DFT results

r2SCAN shifted to the HSE06 gap run on TlIn2GaF6 [R-3] finished: onset of direct absorption at 1 per μm = 3.67 eV, calculated onset above band gap = 0.25 eV, onset of direct absorption at 10 per μm = 3.72 eV, direct absorption at 589 nm = 0.00 per μm, efficiency of an ideal solar cell 0.5 μm thick by direct absorption = 0.6 %
r2SCAN shifted to the HSE06 gap run on CaBi2Ta2O9 [C2/m] finished: onset of direct absorption at 1 per μm = 4.64 eV, calculated onset above band gap = 1.02 eV, onset of direct absorption at 10 per μm = 5.02 eV, direct absorption at 589 nm = 0.00 per μm, efficiency of an ideal solar cell 0.5 μm thick by direct absorption = 0.0 %
r2SCAN+rVV10 shifted to the HSE06 gap run on C12H22Br2 [C2/c] finished: onset of direct absorption at 1 per μm = 3.59 eV, calculated onset above band gap = 0.00 eV, onset of direct absorption at 10 per μm = 3.70 eV, direct absorption at 589 nm = 0.00 per μm, efficiency of an ideal solar cell 0.5 μm thick by direct absorption = 0.9 %
r2SCAN+rVV10 shifted to the HSE06 gap run on CsPtHCl6 [P1] finished: onset of direct absorption at 1 per μm = 3.04 eV, calculated onset above band gap = 0.22 eV, onset of direct absorption at 10 per μm = 3.39 eV, direct absorption at 589 nm = 0.00 per μm, efficiency of an ideal solar cell 0.5 μm thick by direct absorption = 4.1 %
r2SCAN+rVV10 shifted to the HSE06 gap run on Mn(C3H6O)2(SCN)2 [P-1] finished: onset of direct absorption at 1 per μm = 4.03 eV, calculated onset above band gap = 0.15 eV, onset of direct absorption at 10 per μm = 4.18 eV, direct absorption at 589 nm = 0.00 per μm, efficiency of an ideal solar cell 0.5 μm thick by direct absorption = 0.0 %
r2SCAN+rVV10 shifted to the HSE06 gap run on BeC4O4·4H2O [Cmcm] finished: onset of direct absorption at 1 per μm = 4.78 eV, calculated onset above band gap = 0.16 eV, onset of direct absorption at 10 per μm = 5.53 eV, direct absorption at 589 nm = 0.00 per μm, efficiency of an ideal solar cell 0.5 μm thick by direct absorption = 0.0 %
r2SCAN shifted to the HSE06 gap with spin–orbit coupling run on Li2Bi(CO3)(PO4) [P21] finished: onset of direct absorption at 1 per μm = 4.40 eV, calculated onset above band gap = 0.06 eV, onset of direct absorption at 10 per μm = 4.41 eV, direct absorption at 589 nm = 0.00 per μm, efficiency of an ideal solar cell 0.5 μm thick by direct absorption = 0.0 %
r2SCAN+rVV10 shifted to the HSE06 gap run on C6H18N4O4 [P21/c] finished: onset of direct absorption at 1 per μm = 7.14 eV, calculated onset above band gap = 0.12 eV, onset of direct absorption at 10 per μm = 7.24 eV, direct absorption at 589 nm = 0.00 per μm, efficiency of an ideal solar cell 0.5 μm thick by direct absorption = 0.0 %
r2SCAN+rVV10 shifted to the HSE06 gap run on C6H3OP [Pnma] finished: onset of direct absorption at 1 per μm = 5.06 eV, calculated onset above band gap = 0.31 eV, onset of direct absorption at 10 per μm = 5.36 eV, direct absorption at 589 nm = 0.00 per μm, efficiency of an ideal solar cell 0.5 μm thick by direct absorption = 0.0 %
r2SCAN shifted to the HSE06 gap run on Li3CrH7 [Cm] finished: onset of direct absorption at 1 per μm = 4.10 eV, calculated onset above band gap = 0.11 eV, onset of direct absorption at 10 per μm = 4.35 eV, direct absorption at 589 nm = 0.00 per μm, efficiency of an ideal solar cell 0.5 μm thick by direct absorption = 0.0 %
r2SCAN shifted to the HSE06 gap run on Ga2AlN3 [Imm2] finished: onset of direct absorption at 1 per μm = 3.81 eV, calculated onset above band gap = 0.04 eV, onset of direct absorption at 10 per μm = 4.67 eV, direct absorption at 589 nm = 0.00 per μm, efficiency of an ideal solar cell 0.5 μm thick by direct absorption = 0.3 %
r2SCAN+rVV10 shifted to the HSE06 gap run on Ba2TeCl2 [P-3m1] finished: onset of direct absorption at 1 per μm = 4.02 eV, calculated onset above band gap = 0.29 eV, onset of direct absorption at 10 per μm = 4.14 eV, direct absorption at 589 nm = 0.00 per μm, efficiency of an ideal solar cell 0.5 μm thick by direct absorption = 0.0 %
r2SCAN+rVV10 shifted to the HSE06 gap run on Na2BaPbCl6 [R3] finished: onset of direct absorption at 1 per μm = 5.23 eV, calculated onset above band gap = 0.04 eV, onset of direct absorption at 10 per μm = 5.55 eV, direct absorption at 589 nm = 0.00 per μm, efficiency of an ideal solar cell 0.5 μm thick by direct absorption = 0.0 %
r2SCAN+rVV10 shifted to the HSE06 gap run on C20H20N6O8Zn [P-1] finished: onset of direct absorption at 1 per μm = 3.89 eV, calculated onset above band gap = 0.04 eV, onset of direct absorption at 10 per μm = 4.05 eV, direct absorption at 589 nm = 0.00 per μm, efficiency of an ideal solar cell 0.5 μm thick by direct absorption = 0.1 %
r2SCAN+U shifted to the HSE06 gap run on NaPbVF6 [P-31c] finished: onset of direct absorption at 1 per μm = 5.29 eV, calculated onset above band gap = 1.74 eV, onset of direct absorption at 10 per μm = 7.32 eV, direct absorption at 589 nm = 0.00 per μm, efficiency of an ideal solar cell 0.5 μm thick by direct absorption = 0.3 %
r2SCAN+rVV10 shifted to the HSE06 gap run on C8H10CdK2N2 [C2/c] finished: onset of direct absorption at 1 per μm = 6.38 eV, calculated onset above band gap = 0.22 eV, onset of direct absorption at 10 per μm = 6.51 eV, direct absorption at 589 nm = 0.00 per μm, efficiency of an ideal solar cell 0.5 μm thick by direct absorption = 0.0 %
r2SCAN shifted to the HSE06 gap run on NaLuAs2O7 [C2] finished: onset of direct absorption at 1 per μm = 5.82 eV, calculated onset above band gap = 0.14 eV, onset of direct absorption at 10 per μm = 6.75 eV, direct absorption at 589 nm = 0.00 per μm, efficiency of an ideal solar cell 0.5 μm thick by direct absorption = 0.0 %
r2SCAN shifted to the HSE06 gap run on RbBeScS3 [Cmcm] finished: onset of direct absorption at 1 per μm = 3.19 eV, calculated onset above band gap = 0.07 eV, onset of direct absorption at 10 per μm = 3.71 eV, direct absorption at 589 nm = 0.00 per μm, efficiency of an ideal solar cell 0.5 μm thick by direct absorption = 2.8 %
r2SCAN+rVV10 shifted to the HSE06 gap run on C28H34CoN4O12 [P-1] finished: onset of direct absorption at 1 per μm = 3.81 eV, calculated onset above band gap = 0.19 eV, direct absorption at 589 nm = 0.00 per μm, efficiency of an ideal solar cell 0.5 μm thick by direct absorption = 0.3 %
r2SCAN+rVV10 shifted to the HSE06 gap run on C8H6ClF3N2O4 [P-1] finished: onset of direct absorption at 1 per μm = 4.25 eV, calculated onset above band gap = 0.00 eV, onset of direct absorption at 10 per μm = 4.28 eV, direct absorption at 589 nm = 0.00 per μm, efficiency of an ideal solar cell 0.5 μm thick by direct absorption = 0.0 %
r2SCAN shifted to the HSE06 gap run on CsN3O4 [Pca21] finished: onset of direct absorption at 1 per μm = 4.60 eV, calculated onset above band gap = 0.00 eV, onset of direct absorption at 10 per μm = 4.63 eV, direct absorption at 589 nm = 0.00 per μm, efficiency of an ideal solar cell 0.5 μm thick by direct absorption = 0.0 %
r2SCAN+U shifted to the HSE06 gap run on CaCrAmO4 [P-1] finished: onset of direct absorption at 1 per μm = 3.01 eV, calculated onset above band gap = 0.00 eV, onset of direct absorption at 10 per μm = 3.10 eV, direct absorption at 589 nm = 0.00 per μm, efficiency of an ideal solar cell 0.5 μm thick by direct absorption = 4.4 %
r2SCAN+rVV10 shifted to the HSE06 gap run on Cs2Ac2US6 [C2/m] finished: onset of direct absorption at 1 per μm = 2.98 eV, calculated onset above band gap = 0.20 eV, onset of direct absorption at 10 per μm = 4.43 eV, direct absorption at 589 nm = 0.00 per μm, efficiency of an ideal solar cell 0.5 μm thick by direct absorption = 3.0 %
r2SCAN shifted to the HSE06 gap run on KMoO2(AsO4) [Pnma] finished: onset of direct absorption at 1 per μm = 4.49 eV, calculated onset above band gap = 0.21 eV, onset of direct absorption at 10 per μm = 4.76 eV, direct absorption at 589 nm = 0.00 per μm, efficiency of an ideal solar cell 0.5 μm thick by direct absorption = 0.0 %